Simulation summary

SbInS<sub>2</sub> in P-6m2, #187 was studied in MACE-MPA-0 (machine-learned potential), where its unit cell volume equals 107.6 Å³ and its number of atoms in the cell equals 4.